Computed values

C12H8AgN3O5 in P-1 by r2SCAN+rVV10 => energy separation between the two highest valence bands 0.07 eV
GeHLiSr2 in P21/m by r2SCAN meta-GGA => energy separation between the two highest valence bands 0.08 eV
Be2F8K2Sr in R-3m by r2SCAN meta-GGA => energy separation between the two highest valence bands 0.00 eV
K3AgCr2O8 in P-3m1 by r2SCAN meta-GGA => energy separation between the two highest valence bands 0.00 eV